Formula & Space group & System & expt. & Theory & Remark & Result \\
\hline
Ag3(AsO4)2 & P1 & - & - & r2SCAN & - & energy above the ground-state hull 115 meV atom⁻¹; E$_{coh}$ per atom 3.55 eV per atom; ρ 4.93 g/cm3 \\
ordered As$_2$Te$_{1.5}$Se$_{1.5}$ & Cm & - & - & derived from HSE06, and from the study of doping limits (r²SCAN+rVV10, against HSE06's band edges) & - & energy difference between the n-type and p-type doping limits 0.18 eV \\
Si$_3$C & Imm2 & -3% biaxial strain parallel to (001) & - & PBEsol & - & volume per atom 14.1 Å3/atom \\
HfVAs & Pnma & - & - & r2SCAN & - & As 4p PDOS per atom integrated over occupied states 3.7; occupied As 4p band center relative to the Fermi level -4.96 eV \\
fluorite-type SrCl$_2$ & - & - & zone-centre LO phonon 223 cm⁻¹ (fluorite, single crystal, 300 K, infrared reflectivity) & r²SCAN+rVV10 & - & ω$_{max}$(Γ) with LO-TO splitting 231 cm-1; LO(Γ) frequency 231 cm-1 \\
Cu$_2$PdF$_6$ & C2/c & - & - & r²SCAN shifted to the HSE06 gap & - & zero-frequency electronic refractive index 1.78; optical dielectric constant 3.18; index of refraction n for 589 nm light 1.89; optical anisotropy Δn in the long-wavelength limit 0.236; Δn at 589 nm 0.334; Abbe number V$_d$ 6.4 \\
NaPdSi & P4/nmm & - & - & r2SCAN & - & bulk elastic modulus 48 GPa \\
Ti$_2$Bi$_2$N & P$\bar{3}$m1 & - & - & r2SCAN & - & volume per atom 19.9 Å3/atom \\
Rb3Na2TlBi2 & P3m1 & - & - & r²SCAN shifted to the HSE06 gap with spin–orbit coupling & - & zero-frequency electronic refractive index 3.84; optical dielectric constant 14.7; index of refraction n for 589 nm light 2.58; optical anisotropy Δn in the long-wavelength limit 0.087; Δn at 589 nm 0.081; E$_{onset}$ (direct absorption, α = 1/μm) 0.57 eV \\
ordered Cs$_{0.5}$Rb$_{1.5}$S & P$\bar{4}$m2 & - & - & PBEsol & - & harmonic mean of the directional hole effective masses 2.079 m0; G$_H$ 7.29 GPa; Hill-averaged Young's modulus 19.14 GPa; stiffness matrix element C11 26.41 GPa; stiffness matrix element C12 14.28 GPa \\
Rb$_3$V$_2$Br$_9$ & P6$_3$/mmc & - & - & r²SCAN+U+rVV10 and HSE06 & - & static k value 6.9 \\
amorphous AlHfO (atomic ratio Al:Hf:O = 25:12.5:62.5) & - & Ru$_{\mathrm{Al}}$ defect, site-averaged & - & r2SCAN & the same calculation in HSE06 failed its lab check; a learned potential made the glass & (3+/2+) thermodynamic transition level above the valence band edge -0.25 eV; (2+/+) thermodynamic transition level above the valence band edge 0.81 eV; (+/0) thermodynamic transition level above the valence band edge 1.82 eV; (0/−) thermodynamic transition level above the valence band edge 2.76 eV \\
FeAsP & P2$_1$/c & n-type conduction & - & r²SCAN with spin–orbit coupling & The undoped crystal's own electrons and holes change the coefficient by 10 μV/K or more up to 10¹⁹ per cm³ at 600 K and up to 10²⁰ at 900 K, and the second set's often at heavier doping and lower temperature too. Those values hang on the gap, and on giving electrons and holes the same relaxation time. r2SCAN usually makes a gap too narrow & Seebeck coefficient at 600 K and a carrier concentration of 1e+18 cm⁻³ -277 μV/K; Seebeck coefficient at 600 K and a carrier concentration of 1e+19 cm⁻³ -464 μV/K; Seebeck coefficient at 600 K and a carrier concentration of 1e+20 cm⁻³ -309 μV/K; Seebeck coefficient at 600 K and a carrier concentration of 1e+21 cm⁻³ -134 μV/K \\
FePd$_7$ & Fm$\bar{3}$m & (111) facet & - & r2SCAN & on the FePd3 side of (111), next to Pd & dissociative adsorption barrier of gas-phase CH$_4$ (r2SCAN) 0.784 eV; r²SCAN barrier height ΔE‡ for dissociating adsorbed CH$_4$ 0.88 eV; energy of the CH$_4$ dissociation transition state with the r2SCAN functional 0.78 eV; r2SCAN energy of CH$_4$ fragments coadsorbed on neighboring sites 0.26 eV \\
ZrPt$_5$Ga & P4/mmm & - & - & r2SCAN & - & elastic stiffness C11 315 GPa; elastic stiffness C12 174 GPa; elastic stiffness C13 161 GPa; elastic stiffness C33 290 GPa; elastic stiffness C44 95.3 GPa; elastic stiffness C66 124 GPa \\
Pd$_6$Ag$_5$Sn & P2/m & - & - & r2SCAN & - & bare plasma frequency ω$_{pl}$ 5.01 eV; square root of the mean-square Fermi velocity 8.14 ×10⁵ m/s; ρ$_{0λ}$ product 16.5 ×10⁻¹⁶ Ω m²; lowest Drude plasma frequency 4.61 eV; Drude plasma energy (maximum over directions) 5.70 eV; product of resistivity and electron mean free path along the most favourable axis 13.1 ×10⁻¹⁶ Ω m² \\
TiMnCoGe & F$\bar{4}$3m & - & - & r2SCAN & - & band gap E$_g$ neglecting spin-orbit coupling (r2SCAN) 0.34 eV \\
LaIr$_2$Si$_2$N & I4/mmm & - & - & r2SCAN & - & La 5d PDOS at E$_F$ (states/eV/La atom) 0.57; La 4f PDOS at E$_F$ (states/eV/La atom) 0.16; Ir 5d PDOS at E$_F$ (states/eV/Ir atom) 0.25; Si 3p PDOS at E$_F$ (states/eV/Si atom) 0.16; N 2p PDOS at E$_F$ (states/eV/N atom) 0.096 \\
Tl₂Ag₂US₄ & C2/m & - & - & r2SCAN & - & average net Bader charge per Tl atom 0.62 e; average net Bader charge per Ag atom 0.36 e; average net Bader charge per U atom 2.09 e; average net Bader charge per S atom -1.01 e \\
Cu$_2$Sb & P4/nmm & - & - & r2SCAN & - & electrical resistivity along the a axis at 300 K 8.8 uOhm cm; c-axis resistivity at 300 K 11 uOhm cm \\
YBO$_3$ & R$\bar{3}$c & - & - & r2SCAN & - & rms vibrational amplitude of yttrium along a single axis at T = 298 K 0.076 angstrom; rms vibrational amplitude of boron along a single axis at T = 298 K 0.077 angstrom; rms vibrational amplitude of oxygen along a single axis at T = 298 K 0.094 angstrom \\
EuAl2Ge & Pnma & - & - & r2SCAN & - & shear modulus μ 47.4 GPa; modulus of elasticity 113 GPa; Poisson's ratio σ 0.19; ρ 5.36 g/cm3; bulk modulus of elasticity 59.7 GPa; universal anisotropy index A^U 0.23 \\
half-Heusler HoPtBi & - & - & - & r2SCAN & - & volume per atom 24.7 Å3/atom \\
BiFeF$_6$ & R$\bar{3}$ & - & - & r²SCAN+U and HSE06 & - & static k value 11.9 \\
Pb$_4$CdS$_5$ & I4 & - & - & PBEsol & - & stiffness matrix element C13 19.67 GPa; stiffness matrix element C33 112.1 GPa; stiffness matrix element C44 17.12 GPa; Poisson's ratio (Voigt–Reuss–Hill average) 0.296; longitudinal sound speed in the polycrystalline material 3.537 km s⁻¹; polycrystalline transverse sound velocity 1.902 km s⁻¹ \\
AlSiP & R3m & - & - & r2SCAN & - & average static dielectric constant 10.5; mean polar optical phonon energy 58 meV; average phonon energy 39 meV \\
Ni$_2$Sc$_2$O$_7$ & Fd$\bar{3}$m & V$_{\mathrm{Ni}}$ defect & - & r²SCAN with HSE06 band edges & - & ZPL for capture of a valence-band hole (initial charge state 0) 1.01 eV; structural relaxation energy after a defect of charge 0 captures a hole 0.28 eV; average vibrational quantum for hole capture by a center of charge 0 37 meV; Huang–Rhys factor S (lower bound, hole capture, q = 0) 7.5; classical nonradiative hole-trapping barrier (defect charge 0 before capture) 0.47 eV; vertical emission energy for radiative hole capture by the 0 state 0.73 eV \\
Cs$_2$RuBr$_6$ & Fm$\bar{3}$m & - & - & r²SCAN with spin–orbit coupling & - & magnetocrystalline anisotropy K 0.36 MJ/m³; magnetic anisotropy energy (MAE) 0.67 meV per magnetic atom \\
K2Si4O9 & P63/m & - & - & DD-r²SCANH & - & calculated electronic band gap 9.01 eV \\
Cs$_5$Np$_2$F$_{12}$ & P$\bar{1}$ & - & - & r²SCAN+U & - & Np 6d PDOS at E$_F$ (states/eV/Np atom) 0.033; Np 5f PDOS at E$_F$ (states/eV/Np atom) 4.09; F 2p PDOS at E$_F$ (states/eV/F atom) 0.041 \\
La3CuSiSe7 & P63 & Cu on Si's site & - & r²SCAN+rVV10 with HSE06 band edges & further charges may be stable & (2−/3−) thermodynamic transition level above the valence band edge 1.40 eV; (2−/3−) thermodynamic transition level below the conduction band edge 0.88 eV \\
Fm$\bar{3}$m MgO (100)/Fd$\bar{3}$m Si (100) junction & - & - & - & r²SCAN+rVV10 with HSE06 band edges & - & valence-band offset (MgO minus Si) -3.72 eV; conduction-band offset (MgO minus Si) 1.86 eV \\